| crystal | symmetry | case | method | result |
|---|---|---|---|---|
| AgGeSeS2 | C2/m | (001) surface, ending in S over Ge | r2SCAN+rVV10 | surface energy per unit area 0.1 J/m² |
| silicon monotelluride | Cmc2_1 | 600 K | r2SCAN+rVV10 | κ-weighted median phonon group velocity for transport along the least conductive direction 1.2 km s⁻¹; median lifetime of the phonons responsible for heat conduction along the hardest heat-flow direction 21 ps |
| Sc3Ru | Immm | - | r2SCAN meta-GGA | average Sc Bader charge 0.97 e; average Ru Bader charge -2.90 e |
| silver hexafluorotantalate | P4_2/mcm | - | r2SCAN meta-GGA | bulk modulus B 41 GPa |